At the AM05 level, B2 CoAl shows a volume of the conventional unit cell (Z = 1) of 22.55 Å³.